Computed values

When Hf3ScTe2 in C2/m, #12 is calculated with r2SCAN+rVV10, the conventional cell volume is 588.0 Å³ and the number of formula units Z is 4.
We ran hybrid DFT (HSE06) on Ni7Ga3 in C2/m and found that its conventional cell volume is 225.8 Å³ and its number of atoms in the cell is 20.
When Ta3SbO10 in Pmm2, #25 is calculated with PET-MAD-S 1.6 (machine-learned potential), the conventional cell volume (14 atoms) is 192.6 Å³.
When CdNa2GeSe2Te2 in Fmm2, #42 is calculated with SevenNet-0 (machine-learned potential), the conventional cell volume (Z = 4) is 1066 Å³.
When Sn2Sc3LaSr2O12 in R3, #146 is calculated with DFT-PBEsol, the conventional cell volume (hexagonal axes) is 780.3 Å³ and the number of atoms in the cell is 60.
We ran DFT (r2SCAN) on Ni2Mn2SbAs in I-42d, #122 and found that its conventional cell volume (24 atoms) is 380.9 Å³ and its volume per atom is 15.87 Å³.
We ran PET-OMAD-S (machine-learned potential) on Ag3MgLi2 in P-3m1, #164 and found that its conventional cell volume (6 atoms) is 96.21 Å³ and its volume per atom is 16.03 Å³.
When VPtGa in F-43m is calculated with DFT (r2SCAN), the conventional cell volume (Z = 4) is 199.8 Å³ and the volume per atom is 16.65 Å³.
When HfAu6Zn5 in P2/m is calculated with DFT (r2SCAN), the conventional cell volume (Z = 1) is 196.3 Å³.
When MoFe2Na2O5 in P-1, #2 is calculated with r2SCAN+U, the conventional cell volume (Z = 2) is 220.8 Å³.
We ran DFT-PBE on NiRuSi4 in R-3m, #166 and found that its conventional cell volume (hexagonal axes) is 258.2 Å³ and its number of atoms in the cell is 18.
When In4ScN5 in P3m1, #156 is calculated with DFT (r2SCAN), the conventional cell volume is 1180 Å³ and the number of formula units Z is 8.
When Au3Mg9Ca in C2/m, #12 is calculated with DFT (r2SCAN), the conventional cell volume (26 atoms) is 544.7 Å³ and the volume per atom is 20.95 Å³.
We ran rVV10 on C14 Al2Hf and found that its conventional cell volume (12 atoms) is 208.0 Å³.
When Hf2TiN in Cmmm is calculated with r2SCAN+SOC, the conventional cell volume is 130.9 Å³ and the number of atoms in the cell is 8.
When CuCsBr3 in P6_3/mmc, #194 is calculated with DFT-PBE, the conventional cell volume (10 atoms) is 325.3 Å³.